Simulation summary

crystal  symmetry  method  result
Ga4NP2As  Pmm2  r2SCAN meta-GGA  unit cell volume 146.0 Å³; number of formula units Z 1; volume per atom 18.25 Å³
Sr3PbSe4  P4/mmm  GGA-PBEsol  unit cell volume 235.5 Å³; number of formula units Z 1; volume per atom 29.44 Å³
BaSrSb₃  Pnna  r²SCAN+rVV10  unit cell volume 693.6 Å³; number of atoms in the cell 20
MgS2  R-3m  GGA-PBEsol  unit cell volume (hexagonal axes, Z = 3) 182.2 Å³
K5PtCuO2  P4/mmm  GGA-PBEsol  unit cell volume 254.6 Å³; number of atoms in the cell 9
Ga2AlSb3  P3m1  PET-MAD-S 1.6 (machine-learned potential)  unit cell volume 349.5 Å³; number of formula units Z 2; volume per atom 29.12 Å³
Ti5Ta  P-62m  DFT-LDA  unit cell volume (6 atoms) 98.15 Å³
Sn₂CGe  Cm  PET-OMat-S (machine-learned potential)  unit cell volume (24 atoms) 538.9 Å³
ZrSnS2Se2  Pm  PBE+D3(BJ)  unit cell volume (Z = 1) 143.4 Å³; volume per atom 23.90 Å³
RuNi  R3̄m  GGA-PBEsol  unit cell volume (hexagonal axes, 12 atoms) 145.2 Å³
CsTlO₂  R3̄m  MACE-MPA-0+D3(BJ) (machine-learned potential)  unit cell volume (hexagonal axes) 221.7 Å³; number of atoms in the cell 12
Ca₂In₃GaTe₈  Pm  PET-OMat-S (machine-learned potential)  unit cell volume (14 atoms) 484.2 Å³
InGaSe3  C2/m  r2SCAN meta-GGA  unit cell volume (Z = 4) 500.3 Å³
PbGaBO₄  Pnma  MACE-MPA-0 (machine-learned potential)  unit cell volume (Z = 4) 363.4 Å³
La₂AsTe  R3̄m  r2SCAN meta-GGA  unit cell volume (hexagonal axes, Z = 3) 383.3 Å³
α-quartz-type beryllium difluoride  -  r²SCAN+rVV10  unit cell volume (Z = 3) 94.05 Å³